DFT results

Formula  Space group  System  experiment  Theory  Remark  Result
tetragonal SrCd2Ge2  I4/mmm  -  -  WC  -  calculated band gap 0.00 eV
orthorhombic NaCaFeN2  P212121  -  -  r²SCAN  -  largest atom-resolved magnetic moment 3.17 μ_B; magnetic polarization J 0.00 T; magnetic energy difference ΔE = E_other − EFM (lowest-energy other order) -649 meV per magnetic atom
zinc-blende BP  F-43m  -  -  GLLB-SC  -  direction-averaged hole mass mh (harmonic mean) 0.284 m_e
S2Br2  Aea2  -  -  r2SCAN+D4  -  mass density 2.97 g/cc; energy relative to competing phases 16 meV per atom
rock-salt NaF  Fm-3m  -  -  PBE  -  net magnetic moment μ 0.00 μ_B/atom
InAlNSb  R3m  -  -  r²SCAN  doubtful  mean magnitude of the group velocity on the Fermi surface 5.258 10⁵ m/s
ThCoH5  R32  -  -  r²SCAN  -  net magnetic moment μ 0.00 μ_B/atom
cubic Na3Ir4As4  I-43m  -  -  PBEsol  -  electrical resistivity of a square nanowire 8 nm wide at 300 K 76.4 uOhm cm
orthorhombic MoCrCo2B6  Amm2  non-spin-polarized  -  PBE  -  mean atomic volume 8.0 Å³ per atom
orthorhombic BaI2  Pnma  -  density 5.15 g/cm³ (orthorhombic, 298 K), cohesive energy 3.55 eV per atom (heats of formation)  r2SCAN+rVV10  -  mass density 4.53 g/cc; energy relative to competing phases 39 meV per atom; crystal binding energy relative to isolated atoms 3.77 eV per atom
trigonal GaAl2Sb3  P3m1  -  -  HSE06@PBE  -  calculated band gap 1.13 eV
ZnMoN2  P63/mmc  -  -  r²SCAN  -  mass density 8.05 g/cc; crystal binding energy relative to isolated atoms 4.59 eV per atom
hexagonal ordered Na1.5Li1.5Sb  P-6m2  -  -  PBEsol  -  mass density 2.830 g/cc; avg. NN distance rNN 2.923 Å; unit cell dimension a 5.022 Å; lattice parameter c 8.955 Å; avg. distance from Na to its 9 NNs 3.177 Å; avg. distance from Li to its 9 NNs 3.171 Å
tetragonal TiNbCN  I41md  -  -  PET-OMat-S (machine-learned potential)  -  lowest ω_opt(Γ) (< 0 if imaginary) 164.1 cm⁻¹
tetragonal Li6PbSi  P4/mmm  -  -  r²SCAN  -  mean atomic volume 16.5 Å³ per atom
cubic Pt2Al3Si  Pn-3m  -  -  r2SCAN+rVV10  -  net magnetic moment μ 0.00 μ_B/atom
InAl2P2As  I-4m2  -  -  PBE  -  mean atomic volume 23.5 Å³ per atom
tetragonal Li2HgSnTe4  I-42m  -  -  r²SCAN  -  ε∞ used in AMSET 8.2; CBM deformation potential E_def 1.9 eV
rhombohedral BaMn(CO3)2  R-3  -  -  r2SCAN+U  -  largest atom-resolved magnetic moment 4.27 μ_B; magnetic polarization J 0.00 T; magnetic energy difference ΔE = E_other − EFM (lowest-energy other order) -8 meV per magnetic atom
L12 Ni3Ge  Pm-3m  -  -  PBE  -  mean magnitude of the group velocity on the Fermi surface 1.598 10⁵ m/s
trigonal TaMoSe3Br  P3m1  -  -  HSE06  -  calculated direct gap Eg^dir 0.75 eV
cubic BN  -  ε_[001] = +2.4%, uniaxial  unstrained BN (cubic, F-43m): band gap 6.0 eV (uncertainty 0.5 eV, X-ray emission spectra)  GW (G0W0@PBE)  -  calculated band gap 5.77 eV
hexagonal LiPrCl4  P-6  temperature: 300  -  PET-OMat, anharmonic (SCPH), at 300 K, on a structure that the potential relaxed and DFT didn't  -  mean atomic volume at 300 K by SCPH with a machine-learned force field (MLFF) 23.70 Å³ per atom
rhombohedral B2AsSb  R3m  ε_biax = +4.5% in the (11-20) plane  -  PBEsol  -  lowest ω_opt(Γ) (< 0 if imaginary) 111.2 cm⁻¹; lattice thermal conductivity (κxx + κyy + κzz)/3 at 300 K 178.5 W m⁻¹ K⁻¹; lattice thermal conductivity κ⊥ (normal to c) at 300 K 212.9 W m⁻¹ K⁻¹; lattice thermal conductivity κL along c at 300 K 109.7 W m⁻¹ K⁻¹; mean phonon thermal conductivity κph at 300 K, excluding phonon-isotope scattering 221.7 W m⁻¹ K⁻¹